Computed values

At the hybrid DFT (HSE06) level, L12 Ir3V (remark: doubtful: it includes the strain energy of another functional's geometry) shows an E_f of -0.59 eV per atom.

According to r2SCAN+U, O14Pb5Ti5 [P1, no. 1] has a stiffness coefficient c24 of 30.0 GPa, a stiffness coefficient c25 of 2.0 GPa, a stiffness coefficient c26 of -28.4 GPa, a stiffness coefficient c34 of 11.8 GPa, a stiffness coefficient c35 of 19.8 GPa and a stiffness coefficient c36 of -6.9 GPa.

At the rev-vdW-DF2 level, hexagonal boron nitride (-3% (0001) biaxial strain) shows a CBM effective mass of 0.52 m_e.

At the r2SCAN with HSE06 band edges level, O_Se in ullmannite-type BiIrSe (at the defect's most favorable μ limit) shows an E_f(q = +2, EF = E_VBM) of 2.84 eV, an E_f(q = +1, EF = E_VBM) of 2.53 eV and an E_f(q = 0, EF = E_VBM) of 2.23 eV.

According to r2SCAN+rVV10, Ag2CePd5 [I4/mmm, no. 139] has a computed band gap Eg of 0.00 eV.